According to r²SCAN, rhombohedral LaY4N5 (R-3m, #166) has a volume of the unit cell (hexagonal axes) of 462.3 Å³ and a number of atoms in the cell of 30. At the PET-OMat-S (machine-learned potential) level, monoclinic Ge4Si9C (Cm, #8) shows a volume of the unit cell (28 atoms) of 543.2 Å³. According to r²SCAN, tetragonal CaCoNiSi2 (I-4m2, #119) has a volume of the conventional unit cell of 150.7 Å³ and a number of atoms in the cell of 10. According to rVV10, trigonal NbW3S2Se6 (P3m1, #156) has a conventional cell volume of 251.9 Å³ and a number of formula units Z of 1. According to r²SCAN, cubic Mg3PN (Pm-3m, #221) has a unit cell volume of 71.55 Å³ and a number of atoms in the cell of 5. According to r²SCAN, body-centered cubic Rb has a volume of the conventional unit cell (2 atoms) of 189.2 Å³. At the r²SCAN level, Cd4Be2STe5 (P3m1) shows a conventional cell volume of 354.5 Å³ and a number of formula units Z of 1. At the r²SCAN level, Li3Zn2 (R-3m) shows a unit cell volume (hexagonal axes, Z = 3) of 224.1 Å³. At the r2SCAN+SOC level, rhombohedral B4Si (R-3m, #166) shows a cell volume V (hexagonal axes) of 418.3 Å³ and a number of formula units Z of 9. At the r2SCAN+U level, triclinic NiV2O4(SO3)2 (P-1, #2) shows a unit cell volume of 175.5 Å³ and a number of formula units Z of 1. At the r2SCAN+D3(BJ) level, rhombohedral KNbS3 (R-3, #148) shows a volume of the conventional unit cell (hexagonal axes, Z = 6) of 744.6 Å³. At the r2SCAN+U level, monoclinic Fe3F8·2H2O (C2/m, #12) shows a volume of the unit cell (34 atoms) of 369.9 Å³. At the r2SCAN+rVV10 level, hexagonal BI3 (P6_3/m, #176) shows a unit cell volume of 303.6 Å³, a number of formula units Z of 2 and a volume per atom of 37.95 Å³. At the revTPSS level, B2 IrAl shows a unit cell volume of 26.72 Å³ and a number of formula units Z of 1. According to MACE-MPA-0 (machine-learned potential), trigonal NbTaN2 (P-3m1, #164) has a volume of the unit cell of 43.62 Å³ and a number of formula units Z of 1. At the PBEsol level, rock-salt MgSe (Fm-3m) shows a unit cell volume (Z = 4) of 161.7 Å³. According to r2SCAN+U, tetragonal Co2O(PO4) (I4_1/amd, #141) has a volume of the conventional unit cell (Z = 4) of 347.2 Å³. According to r²SCAN, cubic In2(CN2)3 (Im-3, #204) has a unit cell volume (Z = 4) of 548.7 Å³ and a volume per atom of 12.47 Å³. According to HSE06, monoclinic Sr2Zr3O8 (C2/m, #12) has a cell volume (Z = 2) of 398.5 Å³. At the PBEsol level, tetragonal Fe2PtPdNi4 (P4/mmm, #123) shows a unit cell volume (8 atoms) of 94.94 Å³. At the r²SCAN level, SrCeN2 (R-3m) shows a unit cell volume (hexagonal axes, 12 atoms) of 205.7 Å³. According to PBE, orthorhombic TaNb (Cmmm, #65) has a unit-cell volume of 73.10 Å³, a number of atoms in the cell of 4 and a volume per atom of 18.27 Å³. According to revPBE, tetragonal CeRhIn5 (P4/mmm, #123) has a unit cell volume (7 atoms) of 172.3 Å³. At the r²SCAN level, cubic Hg3Ga (Pm-3m, #221) shows a unit cell volume (Z = 1) of 96.04 Å³. According to vdW-DF-cx, trigonal GeSb4Se7 (P-3m1, #164) has a cell volume V of 308.5 Å³ and a number of formula units Z of 1. According to r2SCAN+rVV10, In3SbTe2 (Immm) has a unit cell volume of 346.1 Å³, a number of formula units Z of 2 and a volume per atom of 28.84 Å³. At the PBEsol level, cubic FrCs3At4 (Im-3m, #229) shows a conventional cell volume (16 atoms) of 793.2 Å³ and a volume per atom of 49.57 Å³. According to r2SCAN+rVV10, rhombohedral Pd4Sb3Te5 (R3, #146) has a unit cell volume (hexagonal axes) of 860.0 Å³, a number of atoms in the cell of 36 and a volume per atom of 23.89 Å³. According to vdW-DF2, orthorhombic ScIn3O6 (Pmn2_1, #31) has a volume of the conventional unit cell of 257.7 Å³ and a number of atoms in the cell of 20. According to optB86b-vdW, tetragonal ThAu2Al2 (P4/nmm, #129) has a cell volume of 200.7 Å³, a number of atoms in the cell of 10 and a volume per atom of 20.07 Å³. At the PBEsol level, orthorhombic LaInHgS3 (Cmcm, #63) shows a unit cell volume of 649.2 Å³, a number of atoms in the cell of 24 and a volume per atom of 27.05 Å³. According to r2SCAN+U+rVV10, monoclinic Cu3Si4O10(OH)2 (C2/c, #15) has a unit cell volume (84 atoms) of 903.0 Å³ and a volume per atom of 10.75 Å³.